Computed values

compound & symmetry & theory & result \\
\hline
orthorhombic AgSi3Sr & Fmm2, orthorhombic & r2SCAN meta-GGA & volume of the unit cell (Z = 4) 394.6 Å³ \\
triclinic PtSe4Te & P-1, triclinic & r2SCAN+D3(BJ) & unit cell volume 147.4 Å³; number of atoms in the cell 6; volume per atom 24.57 Å³ \\